At the DFT-r2SCAN level, Ce2N2H (P-3m1) shows a magnetization of 0.15 T and a spin polarization ratio at the Fermi level of 100 %.